Simulation summary

r2SCAN run on cubic YNiPdSn (space group F-43m) finished: L* = 79, CIELAB a* = -4, CIELAB b* = 22, CIELAB chroma C* = 22
PBEsol run on trigonal BaLaAg2Zn2 (space group P-3m1) finished: resistivity–mean free path product in the basal plane = 12.40 10⁻¹⁶ Ω m², ρ × λ parallel to the c axis = 37.62 10⁻¹⁶ Ω m², Poisson's ratio (Hill) = 0.360, longitudinal sound velocity v_l (polycrystalline) = 3.085 km s⁻¹, aggregate shear-wave velocity V_S = 1.441 km s⁻¹, Θ_D (elastic) = 164.9 K
HSE06 run on monoclinic La5Os2O12 (space group C2/m) finished: calculated band gap = 1.25 eV
r2SCAN run on BiCu6O8Br (space group Fm-3m) finished: calculated band gap = 0.00 eV
r2SCAN with spin–orbit coupling run on rhombohedral CsBe2(BO3)F2 (space group R32), conduction-band electrons finished: thermoelectric power (TEP) at room temperature with doping of 1e+18 per cubic centimetre = -408 μV K⁻¹, thermoelectric power (TEP) at room temperature with doping of 1e+19 per cubic centimetre = -216 μV K⁻¹, thermoelectric power (TEP) at room temperature with doping of 1e+20 per cubic centimetre = -70 μV K⁻¹
r2SCAN shifted to the HSE06 gap run on BaLuIO6 (space group P312) finished: ordinary refractive index at 589 nm = 1.83, real part of the refractive index for E ∥ c at 589 nm = 1.77
r2SCAN run on rhombohedral InAsO3 (space group R3m) finished: formation enthalpy = -1.55 eV/atom
r2SCAN with HSE06 band edges run on melilite-type Ba2ZnGe2O7, H interstitial (H_i) finished: E(+/-) - E_VBM = 3.59 eV, E_CBM - E(+/-) = 1.45 eV